Al3 In1 N4 in #8, In-site vacancy | r²SCAN with HSE06 band edges | number of unpaired electrons in the +3 charge state 0.00 | number of unpaired electrons in the +2 charge state 1 | number of unpaired electrons in the +1 charge state 0.00 | number of unpaired electrons in the 0 charge state 3 | number of unpaired electrons in the -1 charge state 2 | number of unpaired electrons in the -2 charge state 1
amorphous Se | r²SCAN+rVV10 (remark: a learned potential made the glass) | mass density 4.17 g cm⁻³
Ni2Mn3V(PO4)6 in P1 | r²SCAN+U | shear elastic modulus 50.6 GPa | Young's modulus E 136 GPa | transverse contraction ratio 0.34 | ρ 3.56 g cm⁻³ | K 143 GPa | universal anisotropy factor AU 1.1
Mg2TeSe in Cm, F on Te's site, site 2a at 0.43 0 0.8, in the growth that favours it most | r²SCAN+rVV10 with HSE06 band edges | formation energy at the VBM for charge state +1 -0.23 eV | formation energy at the VBM for charge state 0 2.06 eV | formation energy at the VBM for charge state -1 4.59 eV